Computed values

r2SCAN run on ytterbium rhodium germanide (Yb3Rh4Ge13) (Pm-3n, no. 223) finished: cell volume V (Z = 2) = 718.8 Å³
rev-vdW-DF2 run on La2SbI2 (P-3m1, no. 164) finished: cell volume V = 194.5 Å³, number of atoms in the cell = 5, volume per atom = 38.91 Å³
r2SCAN run on iron aluminum oxide (Fe3AlO6) (Pc, no. 7) finished: cell volume V (40 atoms) = 407.2 Å³
PET-OMat-S (machine-learned potential) run on Tl2BiSbTe4 (C2/m, no. 12) finished: cell volume V = 573.8 Å³, number of atoms in the cell = 16
MACE-MPA-0 (machine-learned potential) run on GeSi11 (P3m1, no. 156) finished: cell volume V = 247.7 Å³, number of formula units Z = 1
rev-vdW-DF2 run on TaGe2Sb (P3m1) finished: cell volume V = 296.1 Å³, number of formula units Z = 3
r2SCAN run on Hf-Ag-Au compound HfAgAu2 (Pmmn, no. 59) finished: cell volume V = 143.7 Å³, number of atoms in the cell = 8
r2SCAN run on ScNi3Ga2 (P63/mmc) finished: cell volume V (Z = 2) = 160.8 Å³
PBEsol run on Bi2InS4I (C2/m) finished: cell volume V (16 atoms) = 424.9 Å³, volume per atom = 26.55 Å³
PET-OMAD-S (machine-learned potential) run on CsSr2AsI2 (P-6m2, no. 187) finished: cell volume V (Z = 1) = 235.5 Å³
PBEsol run on lanthanum yttrium aluminum oxide (LaYAl2O6) (P4/mmm, no. 123) finished: cell volume V (Z = 1) = 103.3 Å³, volume per atom = 10.33 Å³
r2SCAN+D4+SOC run on Cu4Al (Cmmm) finished: cell volume V (Z = 2) = 133.7 Å³, volume per atom = 13.37 Å³
PBE run on TiMoGe2Si2 (C2) finished: cell volume V (12 atoms) = 177.8 Å³
HSE06 run on Ta2HfSiC4 (P3m1, no. 156) finished: cell volume V (8 atoms) = 107.9 Å³
HSE06 run on LaSb (P4/mmm) finished: cell volume V = 60.20 Å³, number of formula units Z = 1
AM05 run on lanthanum zinc germanide (La2ZnGe) (Fm-3m, no. 225) finished: cell volume V = 403.6 Å³, number of formula units Z = 4, volume per atom = 25.23 Å³